AlB2-type scandium diboride (ScB2) | PET-OMAD-S (machine-learned potential) | coefficient of linear expansion at 300 K averaged over the three principal axes: 5.448 10⁻⁶/K | Grüneisen γ(300 K): 1.038 | heat capacity at 300 K under constant pressure: 49.35 J/(mol K) | third-law entropy at 298.15 K: 34.32 J/(mol K) [observed: linear thermal expansion coefficient = 7.1 10⁻⁶/K (293 to 873 K, average over directions)]
monoclinic La3K2CsS6 in C2/m | PET-OMAD-S (machine-learned potential) | coefficient of linear expansion at 300 K averaged over the three principal axes: 24.88 10⁻⁶/K | Grüneisen γ(300 K): 2.081 | heat capacity at 300 K under constant pressure: 301.7 J/(mol K) | third-law entropy at 298.15 K: 470.8 J/(mol K)